Simulation summary

CuAgAs₂S₂ (space group Pmn2₁, orthorhombic) was studied in PBE, where its volume of the unit cell equals 264.0 Å³, its number of atoms in the cell equals 12 and its volume per atom equals 22.00 Å³.
the Ca-Hg compound CaHg₂ (space group Imma, orthorhombic) was studied in HSE06 (remark: doubtful), where its volume of the unit cell equals 309.3 Å³ and its number of atoms in the cell equals 12.
Within r2SCAN, the Y-Au-In compound Y₄Au₂In₅ (space group P2/m, monoclinic) is found to have a volume of the unit cell of 274.1 Å³, a number of formula units Z of 1 and a volume per atom of 24.92 Å³.
Within PBEsol, the Li-Ca compound Li₃Ca (space group Pm3̄m, cubic) is found to have a volume of the unit cell of 106.2 Å³, a number of formula units Z of 1 and a volume per atom of 26.56 Å³.
Within CHGNet 0.3.0 (machine-learned potential), zinc-blende beryllium selenide (space group F4̄3m, cubic) is found to have a volume of the unit cell (Z = 4) of 138.2 Å³ and a volume per atom of 17.28 Å³.
Within r2SCAN+rVV10, titanium disulphide (TiS₂) (space group P3̄m1, trigonal) is found to have a volume of the unit cell (3 atoms) of 57.66 Å³.
tetragonal argentic oxide was studied in r2SCAN, where its volume of the unit cell (Z = 16) equals 430.1 Å³ and its volume per atom equals 13.44 Å³.
the Ta-W-Mn compound Ta₃WMn₈ (space group P1, triclinic) was studied in r2SCAN, where its volume of the unit cell (12 atoms) equals 166.6 Å³.
Ti₂HgN₂ (titanium mercury nitride) (space group P4mm, tetragonal) was studied in PET-OMAD-S (machine-learned potential), where its volume of the unit cell equals 79.36 Å³ and its number of formula units Z equals 1.
Hg₃Be₂S₅ (mercury beryllium sulfide) (space group R3m, rhombohedral) was studied in r2SCAN, where its volume of the unit cell (hexagonal axes, 30 atoms) equals 630.7 Å³ and its volume per atom equals 21.02 Å³.
CaCdF4 (space group P4/mmm) was studied in r2SCAN, where its volume of the unit cell equals 79.41 Å³ and its number of atoms in the cell equals 6.
ScInAl₆N₈ (scandium indium aluminum nitride) (space group Cm, monoclinic) was studied in PBEsol, where its volume of the unit cell equals 367.2 Å³, its number of atoms in the cell equals 32 and its volume per atom equals 11.47 Å³.
Ni5Zn2Si (space group I4/mmm) was studied in r2SCAN, where its volume of the unit cell (Z = 2) equals 176.3 Å³ and its volume per atom equals 11.02 Å³.
LaGa3Al (space group I4mm) was studied in r2SCAN+rVV10+SOC, where its volume of the unit cell (10 atoms) equals 204.6 Å³ and its volume per atom equals 20.46 Å³.
Within r2SCAN, Ba3PbTa2O9 (space group P-3m1) is found to have a volume of the unit cell (Z = 1) of 237.8 Å³ and a volume per atom of 15.85 Å³.
Co2Pt3 (space group C2/m) was studied in PBEsol, where its volume of the unit cell (Z = 2) equals 134.3 Å³.